Computed values

Within PET-OMat-S (machine-learned potential), Ge$_{3}$HfPd$_{3}$Sc$_{2}$ in Amm2 is found to have a volume of the unit cell of 312.3 Å³ and a number of formula units Z of 2.
barium yttrium tantalate in Fm-3m was studied in MACE-MPA-0 (machine-learned potential), where its unit cell volume (Z = 4) equals 623.6 Å³ and its volume per atom equals 15.59 Å³.
Cl$_{3}$CuNa$_{2}$ in I4/mmm was studied in PBEsol, where its cell volume V equals 235.0 Å³ and its number of atoms in the cell equals 12.
ordered Hf$_{1.5}$Ti$_{0.5}$CrSi$_{2}$ in Amm2 was studied in SevenNet-0 (machine-learned potential), where its volume of the conventional unit cell (20 atoms) equals 313.5 Å³ and its volume per atom equals 15.68 Å³.
Within r2SCAN+rVV10, Np$_{2}$Se$_{6}$Tl$_{3}$V in C2/m is found to have a cell volume V (Z = 2) of 664.6 Å³ and a volume per atom of 27.69 Å³.
Within PBEsol, ordered Ga$_{2}$S$_{0.5}$Te$_{2.5}$ in C2/m is found to have a volume of the unit cell of 490.2 Å³ and a number of atoms in the cell of 20.
Within r2SCAN+rVV10, CeEuAgTe2Se in Cmcm is found to have a cell volume V (Z = 4) of 699.4 Å³.
ordered Mg$_{0.25}$Cd$_{0.25}$Zn$_{0.5}$O in P3m1 was studied in PBE, where its cell volume (8 atoms) equals 107.3 Å³.
Within r2SCAN0, AsBa$_{2}$Cl in P4/mmm is found to have a cell volume V (Z = 1) of 143.8 Å³.
Within r2SCAN+D3(BJ), AuMoV$_{2}$ in P4/nmm is found to have a unit cell volume (Z = 2) of 116.9 Å³.
Within PET-OMATPES (a learned potential that was trained on r2SCAN), at its own relaxed structure and not DFT's, C15 TaCo2 in Fd-3m is found to have a cell volume V of 298.3 Å³ and a number of atoms in the cell of 24.
δ-erbium(III) sulfide in P2$_{1}$/m was studied in vdW-DF-cx, where its conventional cell volume (Z = 6) equals 675.3 Å³.
ordered BiSbS$_{0.5}$Te$_{2.5}$ in P2/m was studied in rev-vdW-DF2, where its unit-cell volume equals 322.2 Å³, its number of atoms in the cell equals 10 and its volume per atom equals 32.22 Å³.
Within r2SCAN+rVV10, Ca3Se2S in Immm is found to have a unit cell volume of 297.4 Å³, a number of atoms in the cell of 12 and a volume per atom of 24.78 Å³.
Within r2SCAN+U, Ba$_{2}$NpO$_{6}$U in C2/m is found to have a unit cell volume of 344.6 Å³ and a number of formula units Z of 2.
Within vdW-DF3-opt2, GaIn$_{2}$N$_{3}$ in P-4m2 is found to have a conventional cell volume of 170.9 Å³, a number of formula units Z of 2 and a volume per atom of 14.24 Å³.
Pb7C3 in Imm2 was studied in r2SCAN, where its unit cell volume equals 524.9 Å³ and its number of atoms in the cell equals 20.
Within r2SCAN, Mg3SSeTe in Cm is found to have a unit cell volume (Z = 2) of 326.6 Å³ and a volume per atom of 27.22 Å³.
Within rVV10, US2Cl2 in R-3m is found to have a conventional cell volume (hexagonal axes) of 413.6 Å³ and a number of formula units Z of 3.
Within r2SCAN, CHf$_{4}$N$_{5}$Zr$_{2}$ in C2/m is found to have a unit cell volume of 285.9 Å³ and a number of formula units Z of 2.
Within MACE-MPA-0+D3(BJ) (machine-learned potential), Cd2GeSe4 in Fmm2 is found to have a unit-cell volume (Z = 4) of 783.4 Å³.
Within SevenNet-l3i5 (machine-learned potential), Na$_{2}$PTe$_{4}$Tl in I-42m (remark: doubtful: it relaxed to a cell whose proportions differ from the given one's by over 8%) is found to have a volume of the conventional unit cell of 548.5 Å³ and a number of formula units Z of 2.
LaTaNbCu2 in I-4m2 was studied in PBEsol, where its unit cell volume equals 189.6 Å³ and its number of formula units Z equals 2.
Within PBEsol, LuNaO$_{2}$ in C2/m is found to have a volume of the conventional unit cell (Z = 6) of 304.3 Å³ and a volume per atom of 12.68 Å³.
Within r2SCAN, Pt$_{6}$Sb in P4/mmm is found to have a volume of the unit cell (7 atoms) of 118.9 Å³.
La$_{3}$Pd$_{4}$Si$_{4}$ in Immm was studied in PET-OMAD-S (machine-learned potential), where its volume of the conventional unit cell equals 433.7 Å³ and its number of atoms in the cell equals 22.
Within SevenNet-0 (machine-learned potential), zinc-blende silver bromide is found to have a unit-cell volume (8 atoms) of 251.9 Å³ and a volume per atom of 31.49 Å³.
Au$_{6}$InSn in P-6m2 was studied in r2SCAN, where its unit cell volume (8 atoms) equals 150.0 Å³ and its volume per atom equals 18.75 Å³.
K2BaPbF8 in P2/m was studied in r2SCAN, where its unit cell volume equals 212.0 Å³ and its number of atoms in the cell equals 12.
Within PET-OMAD-S (machine-learned potential), ordered MgI$_{0.25}$Br$_{1.75}$ in Cm is found to have a unit-cell volume (24 atoms) of 641.8 Å³.
Within PET-OMAD-S (machine-learned potential), Al$_{2}$GaP$_{3}$ in P3m1 is found to have a volume of the conventional unit cell (Z = 1) of 122.1 Å³.
Within r2SCAN, LiRhTe2 in R-3m is found to have a conventional cell volume (hexagonal axes) of 276.7 Å³ and a number of formula units Z of 3.